When CrB-type ScSi is calculated with PET-OMAD-S (machine-learned potential), the unit cell volume is 141.0 Å³ and the number of atoms in the cell is 8. When Pb$_{2}$SnCd$_{2}$Te$_{5}$ (space group R3m) is calculated with PET-MAD-S 1.6 (machine-learned potential), the conventional cell volume (hexagonal axes, 30 atoms) is 949.7 Å³ and the volume per atom is 31.66 Å³. When Ag3Sn2 (space group C2/m) is calculated with HSE12s, the volume of the conventional unit cell (10 atoms) is 220.1 Å³. We ran GGA-PBEsol on MnFeZn$_{4}$ (space group Immm) and found that its volume of the unit cell (12 atoms) is 155.0 Å³ and its volume per atom is 12.91 Å³. When TaTe$_{2}$ (space group Fmm2) is calculated with r2SCAN+D3(BJ), the unit cell volume (12 atoms) is 330.5 Å³. We ran r²SCAN on SrPdPuSe$_{3}$ (space group Cmcm) and found that its unit cell volume is 598.1 Å³ and its number of atoms in the cell is 24. When LaPdAs$_{2}$ (space group R$\bar{3}$m) is calculated with TM, the volume of the conventional unit cell (hexagonal axes) is 249.9 Å³ and the number of atoms in the cell is 12. When B3 AlSb is calculated with GGA-PBE, the cell volume (Z = 4) is 240.4 Å³. When Ba$_{3}$Hf$_{2}$TiP$_{6}$ (space group C2/m) is calculated with optB88-vdW, the volume of the unit cell is 579.4 Å³ and the number of formula units Z is 2. When FrAgSnCl$_{6}$ (space group P312) is calculated with SOGGA, the conventional cell volume (Z = 1) is 304.9 Å³. We ran GGA-PBEsol on Ti$_{5}$In (space group Cmmm) and found that its conventional cell volume is 206.8 Å³ and its number of atoms in the cell is 12. When Ti3Fe4Ru2Si3 (space group I4/mmm) is calculated with r²SCAN, the volume of the conventional unit cell (24 atoms) is 287.0 Å³. We ran r²SCAN on Na13Ca3C2P2 (space group P4/mmm) and found that its cell volume is 656.4 Å³ and its number of atoms in the cell is 20. We ran r2SCAN+rVV10 on Li$_{2}$SrBi$_{2}$ (space group P4/nmm) and found that its unit cell volume is 265.7 Å³ and its number of atoms in the cell is 10. When W3Ta (space group P4/mmm) is calculated with r²SCAN, the unit-cell volume is 65.49 Å³ and the number of formula units Z is 1. When ScPb$_{2}$BiO$_{6}$ (space group Imm2) is calculated with MACE-MPA-0+D3(BJ) (machine-learned potential), the unit cell volume is 296.0 Å³ and the number of formula units Z is 2.